Task: estimate the r2SCAN result for Ca2Ni3PdP4 in #115.
Answer: mean net atomic charge of Ca from Bader analysis 1.40 e, mean net atomic charge of Ni from Bader analysis -0.01 e, mean net atomic charge of Pd from Bader analysis -0.31 e and mean net atomic charge of P from Bader analysis -0.61 e

Task: estimate the r2SCAN result for ScRhIr2B2 in #65.
Answer: d ln μ/d ln V of the magnetic moment μ 1.35 and bulk modulus of elasticity 258 GPa

Task: estimate the r2SCAN result for the (100) LaSeCl surface in #62 (15.0 Å thick layer).
Answer: CBM depth below vacuum 4.4 eV

Q: What does r2SCAN give for Ta4InAlC2 in #187?
A: The ε_2 at 0.5 eV excluding the intraband (Drude) term is 19, the ε_2 at 0.75 eV excluding the intraband (Drude) term is 23, the ε_2 at 1 eV excluding the intraband (Drude) term is 25, the ε_2 at 1.25 eV excluding the intraband (Drude) term is 22, the ε_2 at 1.5 eV excluding the intraband (Drude) term is 24 and the ε_2 at 2 eV excluding the intraband (Drude) term is 13.

Task: estimate the r2SCAN result for LaZnP in #63.
Answer: V/N 21 A^3/atom

Task: estimate the Boltzmann equation in PET-MAD, on a structure that the potential relaxed and DFT didn't result for ZnGe2Se in #160 (temperature: 300, grain: 20).
Answer: coherence fraction κ_C/κ_L at 300 K (MLIP, BTE) 0.46 %, four-phonon scattering fraction for heat-carrying phonons at 300 K (BTE, MLIP) 11.0 %, κ-weighted median phonon MFP (MLIP, BTE, 300 K) 118.6 nm, aa component of the lattice thermal conductivity tensor at 300 K (phonon Boltzmann equation, ML interatomic potential) 19.39 W/m-K, κ_ph,b (300 K, MLIP + BTE) 19.39 W/m-K and κ_L,c(300 K) from MLIP + phonon BTE 16.93 W/m-K

Task: estimate the r2SCAN result for PTeO5 in Pnma.
Answer: color coordinate L* 50, a* value 23, CIELAB b* (+ yellow, − blue) 27 and CIELAB chroma 35

Task: estimate the PBEsol result for Ca6CuPd2Au3 in #65.
Answer: V/N 22 A^3/atom

Task: estimate the r2SCAN result for Zr2V4Co3C3 in #15.
Answer: V_zz at the Zr nucleus 4.44 ×10²¹ V/m², electric field gradient asymmetry η at the zirconium nucleus 0.40, Zr quadrupolar coupling magnitude 18.9 MHz and frequency of the uppermost Zr NQR line 5.51 MHz

Task: estimate the r2SCAN result for Sc3Cu3Bi4 in I-43d.
Answer: dE_g/dP 10.6 meV/GPa, computed dE_g/d ln V -0.81 eV, computed dE_g^dir/d ln V -1.44 eV and bulk modulus of elasticity 76.8 GPa

Task: estimate the r2SCAN+rVV10 result for amorphous Ge33Te40Se27 (remark: a learned potential made the glass).
Answer: ⟨Z*⟩ of Ge 2.19 e, ⟨Z*⟩ of Se -1.70 e and ⟨Z*⟩ of Te -0.65 e

Q: What does r2SCAN give for amorphous Si57Al43 oxynitride with 36% N (remark: a learned potential made the glass)?
A: The energy of formation is -2.245 eV/atom.

Q: What does r2SCAN give for InGa3N4 in #38 (biaxially strained by +1% in the (001) plane)?
A: The a-axis length is 3.302 Å, the b-axis length is 6.623 Å, the c-axis lattice parameter is 9.186 Å, the volumetric mass density is 6.282 g/cm³, the average nearest-neighbor distance is 1.977 Å and the shortest In–neighbor distance in the first coordination shell is 2.098 Å.

Task: estimate the r2SCAN result for La2PdAu3Zn4 in #115.
Answer: La 5d orbital occupancy per atom 2.3, lanthanum 5d band centre (filled states only, Fermi level at zero) -2.44 eV, La 4f orbital occupancy per atom 0.2, lanthanum 4f band centre (filled states only, Fermi level at zero) -1.86 eV, Pd 4d orbital occupancy per atom 9.5 and palladium 4d band centre (filled states only, Fermi level at zero) -3.01 eV

Q: What does r2SCAN give for InGa2Sn2 in #139?
A: The D(E_F) is 0.34 per eV per atom.

Task: estimate the HSE12 result for a neutral missing phosphorus atom (4-fold site) in Ca2MgPt7P3 in #119 (26 atoms per supercell).
Answer: N(E) within ~0.4 eV of E_F 0.209 states/eV per atom

Q: What does PBEsol give for the (100) ScNi2P2 surface in #139 (5.6 Å thick layer)?
A: The E_surf is 1.8 J/m2.

Task: estimate the r2SCAN result for CaAg2P4O12 in P4/nbm (at 600 K).
Answer: median mean free path of heat-carrying phonons 1.6 nm, v_median of heat-carrying phonons 1.9 km/s and median phonon lifetime (heat-carrying modes) 0.87 ps

Q: What does r2SCAN give for CsSrH3 in #221?
A: The V/N is 23 A^3/atom.

Q: What does r2SCAN+U give for K2PbNiF6 in #59?
A: The shortest Ni–F distance is 1.99 Å, the shortest Pb–F distance is 2.40 Å and the shortest K–F distance is 2.65 Å.

Q: What does r2SCAN give for CsKRuO4 in P21/m?
A: The Curie–Weiss θ is -12 K.

Q: What does r2SCAN + SOC give for p-type transport in Sr4Al6CrO16 in #119?
A: The maximum S²σ/τ at 300 K is 5.2 ×10¹⁰ W/(m K² s), the maximum S²σ/τ at 600 K is 11 ×10¹⁰ W/(m K² s) and the maximum S²σ/τ at 900 K is 13 ×10¹⁰ W/(m K² s).

Q: What does HSE06 give for substitutional hafnium on the aluminum site complexed with substitutional lithium on the aluminum site in 2H-aluminium nitride (remark: shallow levels aren't counted)?
A: The q_max (most positive stable charge) is 1 e and the lowest stable charge state is -1 e.

Task: estimate the r2SCAN+U and HSE06 result for Ca(VO)2(PO4)2 in #43 (remark: signs depend on the cell's orientation).
Answer: e15 -0.56 C/m², e24 -0.07 C/m², e31 -0.69 C/m², e32 0.02 C/m² and e33 -0.27 C/m²